Calculated properties

At the MACE-MPA-0+D3(BJ) (machine-learned potential) level, Hf4Sn2SiGeO16 (P-4m2) shows a cell volume of 295.4 Å³ and a number of formula units Z of 1.
According to r2SCAN, ThFe3Al2 (Cmmm) has a cell volume (12 atoms) of 198.8 Å³ and a volume per atom of 16.57 Å³.
At the rev-vdW-DF2 level, MoSeTe (C2/m) shows a cell volume of 282.8 Å³ and a number of formula units Z of 4.
According to r2SCAN+rVV10, ZrSnSi2Se6 (Pc) has a cell volume of 490.4 Å³ and a number of atoms in the cell of 20.
At the rSCAN level, Sc2NiAg (P4/mmm) shows a cell volume (4 atoms) of 70.95 Å³.
At the r2SCAN+U level, Y2Mo2O7 (I41/a) shows a cell volume (Z = 4) of 546.0 Å³.
At the r2SCAN level, L10 CoNi (P4/mmm) shows a cell volume (2 atoms) of 21.22 Å³.
At the PET-MAD-S 1.6 (machine-learned potential) level, Zr4B2SnGe (P-6m2) shows a cell volume (8 atoms) of 149.1 Å³.